First-principles data

DFT-PBEsol predicts that AlB7P8 [P3m1] has an average electron effective mass of 0.33 mₑ.

DFT-r2SCAN gives Pd9PtCu2 [P4/mmm] a density of states at the Fermi energy of 1.33 per eV per atom.

DFT-r2SCAN predicts that B3As2Sb [I-4m2] (under 10 GPa pressure) has a lowest Γ-point phonon frequency excluding acoustic modes (imaginary reported as negative) of 139.8 1/cm, an average lattice thermal conductivity at 300 K of 368.4 W m-1 K-1, a lattice thermal conductivity perpendicular to the c axis at 300 K of 443.1 W m-1 K-1 and an average lattice thermal conductivity of the isotopically pure crystal at 300 K of 445.0 W m-1 K-1.

DFT-r2SCAN predicts that SrCaRu2Si4 [Pm] has a strontium 4d density of states at the Fermi energy per eV per strontium atom of 0.35, a calcium 3d density of states at the Fermi energy per eV per calcium atom of 0.30, a ruthenium 4d density of states at the Fermi energy per eV per ruthenium atom of 0.58 and a silicon 3p density of states at the Fermi energy per eV per silicon atom of 0.22.

DD-RSH-CAM gives the Va_O defect in Bi12SnO20 [I23] (Wyckoff position 8c at (0.19, 0.19, 0.19)) (remark: further charges may be stable) a trap level E_t − E_v (2+/0) of 2.97 eV and a trap depth E_c − E_t (2+/0) of 1.18 eV.

HSE06+SOC gives CuAl3P2Se2 [P-4m2] an intrinsic thermopower at 900 K of -505 uV/K.

r2SCAN+rVV10 predicts that AmICl [Pnma] has a mean atoms-in-molecules (AIM) charge on Am of 1.49 e, a mean atoms-in-molecules (AIM) charge on I of -0.69 e and a mean atoms-in-molecules (AIM) charge on Cl of -0.80 e.

DFT-r2SCAN predicts that Ag2Nb4O11 [Cc] has a C46 of 6.6 GPa.